Simulation summary

Formula	Space group	Case	Theory	Np IS vs. NpAl2 [mm/s]
Ac2NiNpO8	#2	recoil-free γ-ray resonance absorption by neptunium-237	r2SCAN	-75
C2H10F10N2Np2	C2/c	237Np Mössbauer spectrum	r²SCAN+rVV10	-5
Cs3Y2NpTe6	#12	recoil-free γ-ray resonance absorption by neptunium-237	r²SCAN+rVV10	25